DFT results

(001) BiAsS3 surface (space group Pnma), S termination above Bi, from the bulk band edges / r2SCAN+rVV10 / surface ionization energy 5.61 eV
Ba2Sn (space group Pnma), (100) surface, ending in Ba over Ba, from the bulk band edges / HSE06 / surface ionization energy 1.97 eV
InSb5Te9 (space group Cm), sheet, 2 layers / LDA (remark: doubtful) / surface ionization energy 5.11 eV
Sc2WO6 (scandium tungsten oxide) (space group P4_2/mnm), (110) surface plane, O termination above 2 O, from the bulk band edges / r2SCAN / surface ionization energy 7.51 eV
Ba6TeSe2S3 (space group C2/m), (71-2) surface, ending in Ba2SeS (out of Ba6TeSe2S3) over Ba6TeSe2S3, from the bulk band edges / HSE06 / surface ionization energy 4.61 eV
(11-1) SrBa2TeO6 surface (space group C2/m), O termination above SrTeO2, from the bulk band edges / HSE06 / surface ionization energy 5.95 eV
Ag2BeSnS4 (space group I-42m), (110) surface / r2SCAN / surface ionization energy 5.97 eV
Sr2Ag2ZrS5 (strontium silver zirconium sulfide) (space group C2/m), (010) surface plane, 5.8 Å film / HISS / surface ionization energy 5.46 eV